Computed values

Compound, Symmetry, Method, Result
CePdN, P4/nmm, DFT-r2SCAN, conventional cell volume (Z = 2) 109.9 Å³; volume per atom 18.32 Å³
monoclinic TiNbVO6, P2_1, DFT-r2SCAN, unit cell volume (18 atoms) 195.5 Å³
In5P2As2Sb, C2, GAM, volume of the unit cell (20 atoms) 606.1 Å³; volume per atom 30.31 Å³
tetragonal NaAu4In2, I4/mcm, DFT-r2SCAN, unit cell volume 612.9 Å³; number of formula units Z 4
monoclinic Ba2CeZrO6, C2/m, DFT-r2SCAN, conventional cell volume 320.0 Å³; number of atoms in the cell 20
orthorhombic CaHfO3, Pnma, DFT-r2SCAN, unit cell volume 253.8 Å³; number of atoms in the cell 20
tetragonal LaBi2O4Br, P4/mmm, MACE-MPA-0 (machine-learned potential), cell volume V 152.2 Å³; number of formula units Z 1; volume per atom 19.02 Å³
trigonal InGaAsSb, P3m1, DFT-PBEsol, unit cell volume 113.4 Å³; number of formula units Z 1
Hf3TiO8, P-43m, DFT-PBEsol, cell volume V 127.4 Å³; number of formula units Z 1; volume per atom 10.62 Å³
tetragonal BaAl2TiO6, P4/mmm, PW91, unit cell volume (10 atoms) 106.3 Å³; volume per atom 10.63 Å³
tetragonal La2IrGa12, P4/nbm, DFT-r2SCAN, unit cell volume (Z = 2) 586.8 Å³
monoclinic ZnGa5TiN7, Cm, DFT-r2SCAN, volume of the unit cell 323.7 Å³; number of atoms in the cell 28
rhombohedral Rb4SnP2, R-3m, DFT-PBEsol, unit cell volume (hexagonal axes) 849.2 Å³; number of formula units Z 3
zinc-blende CdTe, F-43m, DFT-r2SCAN, unit-cell volume (Z = 4) 282.6 Å³
monoclinic Ba3Si4H2, C2/c, DFT-r2SCAN, cell volume V 920.9 Å³; number of formula units Z 4; volume per atom 25.58 Å³
monoclinic Ru9Pt8Cu6Au4, Cm, DFT-r2SCAN, volume of the unit cell (54 atoms) 771.7 Å³; volume per atom 14.29 Å³
triclinic NaSiBO4, P1, DFT-r2SCAN, cell volume V 287.0 Å³; number of formula units Z 4
orthorhombic MgGdSn, Pnma, PBE+U, volume of the unit cell 313.3 Å³; number of formula units Z 4
Nd2Mn12As7, P-3, DFT-PBE, unit cell volume 321.1 Å³; number of formula units Z 1
rhombohedral CsBiSSe, R3m, DFT-PBEsol, unit cell volume (hexagonal axes) 375.5 Å³; number of formula units Z 3
trigonal Ta2Nb, P-3m1, DFT-r2SCAN, cell volume V 54.12 Å³; number of formula units Z 1; volume per atom 18.04 Å³
monoclinic LaB2O4Cl, C2, DFT-PBEsol, cell volume (32 atoms) 425.6 Å³
cubic Rb2SeBr6, Fm-3m, r2SCAN+rVV10, volume of the unit cell 1147 Å³; number of atoms in the cell 36
In2CoSn, P63/mmc, MACE-MPA-0 (machine-learned potential), cell volume V 164.9 Å³; number of atoms in the cell 8
tetragonal FePd6Cu, P4/mmm, PET-OMat-S (machine-learned potential), volume of the conventional unit cell 116.7 Å³; number of formula units Z 1
rhombohedral Cu7Zn4S8, R3m, DFT-r2SCAN, "unit cell volume (hexagonal axes, 57 atoms) 963.3 Å³"
monoclinic RuOF3, Cc, DFT-r2SCAN, unit cell volume (Z = 4) 263.4 Å³; volume per atom 13.17 Å³
hexagonal Tb3Ni13B2, P6/mmm, DFT-PBE, volume of the unit cell (18 atoms) 232.4 Å³; volume per atom 12.91 Å³
trigonal Ba2PbBr3I3, P3, DFT-r2SCAN, volume of the conventional unit cell (Z = 2) 649.8 Å³; volume per atom 36.10 Å³
orthorhombic Cs2NiTe2, Pbam, r2SCAN+rVV10, volume of the conventional unit cell (Z = 2) 351.2 Å³
Zn2Ga2Sn2Sb5As, C2, r2SCAN+SOC, unit cell volume (24 atoms) 712.0 Å³
trigonal SrRh2O6, P-31m, DFT-r2SCAN, cell volume (Z = 1) 124.7 Å³